{"compound": "monoclinic MgZr2Au6", "space_group": "C2/m", "method": "r2SCAN meta-GGA", "average imaginary part of the interband relative permittivity (800–2500 nm)": 27}
{"compound": "rhombohedral RbTlAg2Cl6", "space_group": "R3", "method": "HSE06 hybrid DFT", "calculated minimum direct energy gap [eV]": 1.85, "calculated band-gap energy (incl. SOC) [eV]": 1.81, "calculated lowest direct energy gap with spin–orbit effects [eV]": 1.84}
{"compound": "monoclinic Cs2Ag2BaI6", "space_group": "C2/m", "method": "r2SCAN+rVV10", "Cs-site Vzz [×10²¹ V/m²]": -1.39, "electric field gradient asymmetry η at the cesium nucleus": 0.36, "magnitude of the Cs quadrupole coupling constant [MHz]": 0.116, "highest ν_NQR(Cs) [MHz]": 0.024, "Ag-site Vzz [×10²¹ V/m²]": 12.8, "electric field gradient asymmetry η at the silver nucleus": 0.29}
{"compound": "rhombohedral CoCu6Al", "space_group": "R-3m", "system": "(11-20) surface plane, 4.0 Å thick", "method": "r2SCAN meta-GGA", "work function Φ [eV]": 4.63}
{"compound": "triclinic Cd5ZnS2Te4", "space_group": "P1", "system": "neutral O in an interstitial position (O_i), 24-atom host supercell, chemical potentials taken from the elemental phases", "method": "PBEsol+D3(BJ)", "remark": "doubtful: it includes the strain energy of another functional's geometry", "ΔEf [eV]": -0.74}
{"compound": "tetragonal Ba3SrNiO5", "space_group": "P4/nmm", "method": "r2SCAN+U", "mean atomic volume [A^3/atom]": 18.2}
{"compound": "monoclinic ScInCrF6", "space_group": "C2", "method": "r2SCAN+SOC", "MCA constant [MJ/m³]": 0.41, "magneto-crystalline anisotropy energy E_MCA [meV per magnetic atom]": 0.41, "μ₀H_K [T]": 3.5, "κ (magnetic hardness)": 2.46, "BH_max limit [kJ/m³]": 17, "spin-only saturation magnetization μ₀M_s [T]": 0.29}
{"compound": "orthorhombic Fe3In2B2", "space_group": "Cmmm", "system": "non-spin-polarized", "method": "DFT (PBEsol)", "mean atomic volume [A^3/atom]": 11.4}